With HISS, we obtain for Ga substituting for Sn in PdAu2Sn3 [R-3c] (16.7% Ga) a N(E) within ~0.4 eV of EF of 0.281 states/eV per atom.
With DFT-PBEsol, we obtain for Zr3Y3Sb2As4 [P-1] a N(E) within ~0.4 eV of EF of 0.431 states/eV per atom, a polycrystalline shear modulus in the Voigt-Reuss-Hill approximation of 51.40 GPa, an E_Hill of 130.6 GPa, a highest zone-center phonon frequency of the computed cell of 239.2 cm-1, an alloy formation enthalpy from the R-3m parent compounds YZrSb2 and YZrAs2 of 21.65 meV atom⁻¹ and a Poisson's ratio from the Hill-averaged bulk and shear moduli of 0.271.
With DFT-PBEsol, we obtain for a neutral missing S atom (v_S) (next to 3 Cr and 1 In) in Cr4InAuS8 [F-43m] (supercell of 28 atoms) a N(E) within ~0.4 eV of EF of 0.218 states/eV per atom, a near-EF spin polarization of 78.97 %, a M_tot per cell of 23.93 μ_B and a maximum local spin moment of 2.811 μ_B.
With DFT-r2SCAN, we obtain for Hf3Ti2Se9Te [P3m1] a N(E) within ~0.4 eV of EF of 0.209 states/eV per atom.
With SOGGA, we obtain for Ni2Ir4W5Mo [Cm] (-1.2% equibiaxial strain in (001)) a N(E) within ~0.4 eV of EF of 0.734 states/eV per atom.
With rSCAN, we obtain for PdTa2Si2 [Immm] a N(E) within ~0.4 eV of EF of 0.286 states/eV per atom.
As measured, CoPd3 (phase not stated) has an ordered moment of 1.92 μB (for Co, neutron diffraction). With AM05, we obtain for CoPd3 [Pmmn] (spins parallel) a N(E) within ~0.4 eV of EF of 1.308 states/eV per atom, a near-EF spin polarization of -62.88 % and a maximum local spin moment of 2.173 μ_B.
With DFT-PBEsol, we obtain for CoNbGe [Pnma] a N(E) within ~0.4 eV of EF of 0.612 states/eV per atom.
With DFT-r2SCAN, we obtain for a neutral missing Pd atom (Va_Pd) in PdRuV6 [Pm-3] (supercell of 32 atoms) a N(E) within ~0.4 eV of EF of 0.989 states/eV per atom.
Calculations on Sn4Ru [P3121] with optB88-vdW yield a N(E) within ~0.4 eV of EF of 0.477 states/eV per atom.
In experiments on Pt3Cr (Pm-3m), the ordered moment is 2.22 μB (for Cr, 300 K, ordered alloy). Calculations on Pt3Cr [P63/mmc] with r2SCAN+rVV10 yield a N(E) within ~0.4 eV of EF of 1.234 states/eV per atom, a near-EF spin polarization of 46.54 % and a maximum local spin moment of 3.203 μ_B.
With BEEF-vdW, we obtain for a neutral missing Pd atom (v_Pd) (next to 4 Mg and 8 Pd) in Pd6NbMg [P4/mmm] (supercell of 32 atoms) a N(E) within ~0.4 eV of EF of 0.447 states/eV per atom.
With DFT-PBEsol, we obtain for Ni2PdCo7 [P3m1] a N(E) within ~0.4 eV of EF of 0.975 states/eV per atom, a near-EF spin polarization of -59.90 % and a maximum local spin moment of 1.754 μ_B.
Calculations on Ir5Co [P4/mmm] with optB88-vdW yield a N(E) within ~0.4 eV of EF of 1.069 states/eV per atom and a maximum local spin moment of 1.089 μ_B.
Calculations on Cu substituting for Cr in MgCrPd6 [Pmmm] (1 in 4) with r2SCAN+rVV10 yield a N(E) within ~0.4 eV of EF of 0.910 states/eV per atom, a near-EF spin polarization of 7.44 %, a M_tot per cell of 3.324 μ_B and a maximum local spin moment of 3.486 μ_B.
With optB88-vdW, we obtain for CuGeSb [P213] (remark: doubtful) a N(E) within ~0.4 eV of EF of 0.445 states/eV per atom.